First-principles data

Pm-3m YZn(100) on P63/mmc Ru(10-11) | r²SCAN+rVV10 | work of separation (WoS) 4.21 J/m² | shortest interatomic distance across the interface 2.44 Å | V_CPD -0.67 eV
orthorhombic perovskite BaTiO3 (100)/CuBr (100), coincidence cell 2 | r²SCAN+rVV10 | work of separation (WoS) 0.792 J/m² | shortest interatomic distance across the interface 1.88 Å | interface dipole barrier -0.127 eV
Sc2O3 (110)/KNdTe2 (10-14) | r²SCAN+rVV10 | work of separation (WoS) 0.937 J/m² | shortest interatomic distance across the interface 2.42 Å | interface dipole barrier -1.34 eV
Nb3B4 (001)/TiC (100) | r²SCAN+rVV10 | work of separation (WoS) 3.51 J/m² | shortest interatomic distance across the interface 1.68 Å | V_CPD -0.54 eV
Al4C3 (0001)/GeS (100) | r²SCAN+rVV10 | work of separation (WoS) 0.48 J/m² | shortest interatomic distance across the interface 2.83 Å | interface dipole barrier -0.09 eV
CuCl (100)/triclinic HfZrO4 (001) [baddeleyite (001)] | r²SCAN+rVV10 | work of separation (WoS) 0.92 J/m² | shortest interatomic distance across the interface 1.99 Å | interface dipole barrier 0.53 eV
Ni3Si (111)/BaMg2Sb2 (0001) | r²SCAN+rVV10 (remark: this method failed a lab check: work of separation) | work of separation (WoS) 2.02 J/m²
Cu3Al (021)/ThGe (100) | r²SCAN+rVV10 | work of separation (WoS) 2.40 J/m² | shortest interatomic distance across the interface 2.36 Å | V_CPD 1.01 eV
cubic GaN (100)/Sc2O3 (100) | r²SCAN+rVV10 | work of separation (WoS) 3.41 J/m² | shortest interatomic distance across the interface 1.79 Å | interface dipole barrier 0.923 eV
TaSi2 (0001)/NbIr3 (111) | r²SCAN+rVV10 | work of separation (WoS) 5.36 J/m² | shortest interatomic distance across the interface 2.47 Å | V_CPD -1.10 eV
F-43m BN(110) on R-3m Bi2Se3(0001) | r²SCAN+rVV10 | work of separation (WoS) 0.35 J/m² | shortest interatomic distance across the interface 3.12 Å | interface dipole barrier 0.21 eV
AgCl (100)/NdS2 (100) | r²SCAN+rVV10 | work of separation (WoS) 1.05 J/m² | shortest interatomic distance across the interface 2.50 Å | interface dipole barrier -0.0833 eV